| Formula | Symmetry | Theory | Remark | Result |
|---|---|---|---|---|
| Pd8Zn intermetallic | I4/mmm | r2SCAN meta-GGA | - | unit cell volume (18 atoms) 265.0 Å³; volume per atom 14.72 Å³ |
| CuGeF4 | C2/c | DFT (PBEsol) | - | unit cell volume (Z = 4) 313.2 Å³ |
| ε-iron | - | SevenNet-0 (machine-learned potential) | - | conventional cell volume (2 atoms) 20.50 Å³; volume per atom 10.25 Å³ |
| copper zinc gallium sulfide (CuZnGaS3) | I2_12_12_1 | r2SCAN meta-GGA | - | unit cell volume 907.2 Å³; number of formula units Z 8 |
| CoCuAl3 intermetallic | I4mm | DFT (PBE) | - | volume of the unit cell (Z = 2) 132.9 Å³ |
| Ba5Ir5Ga | Amm2 | r2SCAN meta-GGA | - | unit-cell volume 643.7 Å³; number of atoms in the cell 22 |
| GaAl intermetallic | R-3m | DFT (PBEsol) | - | unit-cell volume (hexagonal axes) 100.3 Å³; number of formula units Z 3 |
| molybdenum titanium carbide (MoTiC2) | P-3m1 | DFT-LDA | - | unit cell volume 41.08 Å³; number of atoms in the cell 4; volume per atom 10.27 Å³ |
| lithium iridium sulfide (LiIrS2) | R-3m | WC | - | cell volume V (hexagonal axes) 190.0 Å³; number of atoms in the cell 12 |
| GaNbSbO5 | C2/c | r²SCAN+rVV10 | - | unit cell volume 1633 Å³; number of atoms in the cell 128 |
| 3R-cuprous ferrite | - | PBE+U | - | cell volume V (hexagonal axes) 142.4 Å³; number of atoms in the cell 12; volume per atom 11.87 Å³ |
| RhPd4 | R-3m | PET-OMat-S (machine-learned potential) | - | unit cell volume (hexagonal axes) 225.6 Å³; number of formula units Z 3 |
| MgCu3In2 intermetallic | P-3m1 | DFT (PBEsol) | - | conventional cell volume (6 atoms) 95.22 Å³ |
| rock-salt silver chloride | - | GFN1-xTB (tight binding) | - | cell volume V 173.7 Å³; number of formula units Z 4 |
| zinc-blende gallium bismuthide | F-43m | DFT (PBEsol) | - | unit-cell volume 253.2 Å³; number of atoms in the cell 8; volume per atom 31.65 Å³ |
| TlCdPuBr6 | P-31c | r²SCAN+U | - | unit cell volume (18 atoms) 667.4 Å³ |
| hexagonal lanthanum bromide | P6_3/m | PET-MAD-S 1.6 (machine-learned potential) | - | unit cell volume 252.4 Å³; number of atoms in the cell 8; volume per atom 31.55 Å³ |
| Cr3MoRu2 intermetallic | R-3m | HSE12s | - | volume of the conventional unit cell (hexagonal axes, Z = 3) 226.9 Å³; volume per atom 12.61 Å³ |
| cesium rhodium silicide (CsRh8Si8) | P4/m | r2SCAN meta-GGA | - | cell volume V (17 atoms) 291.5 Å³ |
| strontium rhodium niobium oxide (Sr4RhNbO8) | C2/m | DFT (PBEsol) | - | unit cell volume 389.5 Å³; number of formula units Z 2 |
| lithium copper manganese selenide (LiCuMnSe2) | I-4 | HSE06 hybrid DFT | - | unit-cell volume (Z = 4) 416.2 Å³ |
| sulfur | P3_121 | MACE-MPA-0+D3(BJ) (machine-learned potential) | doubtful: it relaxed to a cell whose proportions differ from the given one's by over 8% | unit-cell volume (3 atoms) 81.11 Å³ |
| lead mercury selenide (PbHgSe2) | R3m | DFT-LDA | - | conventional cell volume (hexagonal axes) 361.9 Å³; number of atoms in the cell 12; volume per atom 30.16 Å³ |
| SrZn15Si16As16P16 | C2 | r²SCANh | - | unit cell volume (Z = 2) 2616 Å³ |